Compound, Symmetry, System, experiment, Functional, Remark, Result
Rb2N3Br, I4/mmm, window: 120 400, -, PBEsol, -, wavenumber of the most intense Raman band in the 120–400 cm⁻¹ region 162 1/cm; scattering efficiency S of the strongest band at Raman shifts from 120 to 400 cm⁻¹ 534.0 10⁻⁹ per cm and steradian; combined scattering efficiency of all Raman peaks from 120 to 400 cm⁻¹ (longitudinal optical phonons omitted) 534.0 10⁻⁹ per cm and steradian; peak area of the strongest Raman mode in the 120–400 cm⁻¹ region normalized to the area of the entire spectrum 76 %; maximum phonon frequency ω_max at the Gamma point (no NAC) 2109 1/cm
NbLaBa2O6, C2/m, -, -, r2SCAN, -, theoretical density 6.18 g/cm3; cohesive energy Ec 6.44 eV per atom
Au2AgLi, P4/mmm, -, -, r2SCAN, -, heat of formation -0.3 eV per atom
TiFeS, F-43m, -, -, r2SCAN, -, high-frequency dielectric constant ε∞ 18.97; lowest optical phonon frequency 301 1/cm; highest zone-centre phonon wavenumber with the longitudinal-optical (LO) correction 415 1/cm; largest principal refractive index 4.36; mean Born effective charge Z* of iron -6.36 e
TaGdO4, P2/c, -, -, r2SCAN, -, lowest zone-center optical phonon frequency (negative if imaginary) 106.5 1/cm
CsCl-type AuCs, -, -, -, HSE06@PBE, -, computed smallest valence-to-conduction band gap at the same k-point 1.974 eV
AlCuAu2, I-4m2, -, -, PBEsol, -, lowest zone-center optical phonon frequency (negative if imaginary) 82.93 1/cm; phonon-limited in-plane resistivity ρab at 300 K 9.639 μΩ-cm; c-axis ρe-ph at 300 K 14.82 μΩ-cm; λ 0.395; 300 K electron mean free path 11.90 nm
BaSeCl6, R-3m, -, -, r²SCAN+rVV10, -, heat of formation -1.4 eV per atom
In2Se2S, Cc, -, -, PBEsol, -, volume 28 Å³ per atom
VHfGe2, P4/mmm, -, -, PBE, not the ground state, volume 18 Å³ per atom
antifluorite Na2O, -, at p = 7.5 GPa, -, PBEsol, -, computed smallest valence-to-conduction band gap at the same k-point 2.432 eV
LiZr3SbTe3, P21/m, -, -, r²SCAN+rVV10, -, volume 27 Å³ per atom
AuHgF4, P-1, -, -, r2SCAN, -, theoretical density 7.50 g/cm3; cohesive energy Ec 2.51 eV per atom
Ni5TiKTe2, P4/mmm, -, -, r²SCAN+rVV10, -, α_sol (flat surface) 51 %; plasmonic figure of merit −ε′/ε″ at 1064 nm 0.00; reflectivity at 1064 nm 44 %; daylight transmittance at a film thickness of 10 nm 31 %; reflectance difference between polarizations at 1064 nm 2 points
CdBaCs2Sb2, Pmc2_1, temperature: 300, -, r²SCAN+rVV10, -, "r2SCAN Boltzmann-transport lattice thermal conductivity κl along the best-conducting direction at 300 K 0.73 W/mK; minimum over directions of the lattice thermal conductivity κl at 300 K from r2SCAN Boltzmann transport 0.38 W/mK; highest-to-lowest directional ratio of lattice thermal conductivity κl at 300 K obtained by solving the BTE with r2SCAN force constants 1.94; mean κ_lat at 300 K with no phonon–isotope scattering (r2SCAN phonon BTE) 0.54 W/mK; mean phonon Γ/ω (r2SCAN+vdW, 300 K) 3.8 %; relative coherence contribution to the lattice thermal conductivity at 300 K (dispersion-corrected r2SCAN) 22 %"
α-CsCl, Pm-3m, "Se_{Cl}, 1 of 16 replaced", -, PBE, -, unit cell dimension a 4.225 Å; avg. dopant–NN distance (8 neighbors) 3.719 Å; ΔV_atom/V_atom 1.235 %
CuCaSF, P4/nmm, -, -, HSE06, -, computed smallest direct gap 2.81 eV; theoretical density 4.20 g/cm3; decomposition energy (negative if stable) 6 meV atom⁻¹
K3P7, R3m, -, -, a fit to the RPA's screening (on r²SCAN's bands), -, reciprocal screening length 1.14 Å⁻¹
OsZrP, P-62m, -, -, "PBEsol, fully quasi-harmonic", -, PBEsol orientation-averaged coefficient of linear thermal expansion α at 300 K in the full quasiharmonic approximation 10.7 ×10⁻⁶ K⁻¹
rock-salt ScSe, Fm-3m, -, -, r2SCAN, -, heat of formation -1.8 eV per atom
LaPd2Ga2, P4/nmm, -, -, r2SCAN, -, theoretical density 8.32 g/cm3; decomposition energy (negative if stable) -12 meV atom⁻¹; cohesive energy Ec 4.43 eV per atom; DOS at the Fermi level 0.65 per eV per atom
NbKF6, Cmcm, -, -, PBE, -, theoretical density 1.85 g/cm3; decomposition energy (negative if stable) 17 meV atom⁻¹; cohesive energy Ec 5.03 eV per atom
SnHgPb4Se6, P-3m1, -, -, LDA, -, directionally averaged hole effective mass (harmonic mean) 0.231 m0
Al3Ni2Li, P-3m1, -, -, PBE, -, magnetic moment 0.0 μB per atom
Sr2NCl, R-3m, -, -, HSE06, -, computed smallest valence-to-conduction band gap at the same k-point 2.880 eV
ThSeS, P2_1/m, -, -, HSE06, -, computed smallest direct gap 1.20 eV
Na3RbHF3, Pm-3m, -, -, r²SCAN+rVV10, -, computed Eg 5.3 eV
Sn2NaP2, P-3m1, -, -, r²SCAN+rVV10, -, volume 24 Å³ per atom
YTlI4, P2/c, -, -, r2SCAN, -, theoretical density 4.74 g/cm3; decomposition energy (negative if stable) 11 meV atom⁻¹; cohesive energy Ec 3.21 eV per atom
VRe3, Pm-3n, -, -, PBE, -, volume 15 Å³ per atom
PbI2, I4_1/amd, -, PbI2 (P-3m1): static permittivity 20.8 (at 0.5 to 1 MHz), r²SCAN+rVV10, -, total (electronic + ionic) dielectric constant 31
ordered Hf0.5Ti0.5C, P4/nmm, -, -, PBEsol, -, second-order elastic constant C33 544.0 GPa; second-order elastic constant C44 167.7 GPa; ν (Hill average) 0.204; aggregate compressional wave velocity VP 7.314 km s⁻¹; transverse acoustic velocity vT in polycrystalline form 4.461 km s⁻¹; elastic Debye temperature θD 656.7 K